Computed values

L10 PtV, -1% uniaxial deformation along [001] by PBEsol+D3(BJ)-ATM → lowest optical phonon at the zone centre (negative if imaginary) 189.5 cm⁻¹
SrYLiSe3 (space group Cmcm) by DFT-HSE06 → lowest optical phonon at the zone centre (negative if imaginary) 43.42 cm⁻¹
BiSnAu2Ba (space group P2_1/m) by r2SCAN+rVV10 → reflectance (450 nm) 52 %, reflectance (550 nm) 50 %, reflectance (633 nm) 50 %, reflectance (650 nm) 50 %
Zn6Ag2Sc (space group Immm) by DFT-r2SCAN → states at the Fermi level per eV per atom of its element (Sc 3d) 0.87, states at the Fermi level per eV per atom of its element (Ag 4d) 0.041, states at the Fermi level per eV per atom of its element (Zn 3d) 0.006
SrScZn4 (space group P6/mmm) by DFT-r2SCAN → width of hyperbolic range 0.00 eV, mean interband ε2 from 800 to 2500 nm 23
NpNa2F8 (space group I4/mmm) by r2SCAN+U → volume 14.3 Å³ per atom
In3AsS3 (space group Cm), +4.5% uniaxial deformation along [001] by r2SCAN+D4 → volume 28.3 Å³ per atom
CuMg14FeO16 (space group Pmmm) by DFT-HSE06 → theoretical gap of one spin 3.98 eV
Pd2SeS3 (space group P21), -0.8% biaxial strain in the (001) plane by M06-SX → theoretical smallest direct gap 2.065 eV
ZnCo2Mn (space group Imm2) by DFT-r2SCAN → energy of formation -0.09 eV per atom
Ni3CoMgCa (space group R3m) by DFT-PBEsol → energy of formation -0.10 eV per atom
Ga2Zn2Sr2Ba (space group R-3m) by r2SCAN+rVV10 → colour CIELAB (L*) 81, colour CIELAB (a*) -7, colour CIELAB (b*) 27, colour CIELAB (C*) 27
Rh12Mn2MoCr (space group I4/mmm) by DFT-r2SCAN → density of states within about 0.4 eV of the Fermi level 0.969 states/eV per atom, spin polarisation near the Fermi level 25.81 %, largest spin moment on one atom 3.824 μB
zinc-blende CdTe (space group F-43m), As–Cl defect pair (As_{Te}–Cl_{Te}) by DFT-HSE06 → binding energy (positive if they attract) (As_Te(-1) + Cl_Te(+1) → As_Te–Cl_Te(0)) 0.38 eV
WGaRb2F6 (space group Fm-3m) by DFT-HSE06 → theoretical band gap 3.44 eV
MgTa2Ru3 (space group P4/mmm) by DFT-r2SCAN → states at the Fermi level per eV per atom of its element (Ta 5d) 0.18, states at the Fermi level per eV per atom of its element (Ru 4d) 0.19